Simulation summary

Fe5Ir (P4/mmm)
functional: r2SCAN+rVV10
cell volume: 73.35 Å³
number of formula units Z: 1

Au3InSn2 (P4mm)
functional: rev-vdW-DF2
cell volume (6 atoms): 132.2 Å³

CuW4 (I4/mmm)
functional: rev-vdW-DF2
cell volume: 150.9 Å³
number of formula units Z: 2
volume per atom: 15.09 Å³

Cl4LiMgNa (Imma)
functional: HSE06
cell volume (Z = 4): 644.8 Å³

CoCuNi (P3m1)
functional: vdW-DF2
cell volume (Z = 1): 36.08 Å³
volume per atom: 12.03 Å³

GaHfRh2 (I4/mmm)
functional: PET-MAD-S 1.6 (machine-learned potential)
cell volume (Z = 2): 123.6 Å³

C3Ta2V (C2/m)
functional: PBEsol
cell volume (24 atoms): 247.0 Å³

BaPd2S4 (P21/m)
functional: r2SCAN+rVV10
cell volume: 307.9 Å³
number of atoms in the cell: 14

ordered PbS0.2Se0.8 (Immm)
functional: PBE
cell volume: 589.2 Å³
number of atoms in the cell: 20

Co5Mo2Pt (Amm2)
functional: SevenNet-0 (machine-learned potential)
cell volume: 197.4 Å³
number of atoms in the cell: 16

Pb2Se3Sn2Te (Cm)
functional: r2SCAN
cell volume: 478.7 Å³
number of formula units Z: 2
volume per atom: 29.92 Å³

AlLiS4Zn2 (I-4)
functional: r2SCANh
cell volume: 312.2 Å³
number of atoms in the cell: 16
volume per atom: 19.51 Å³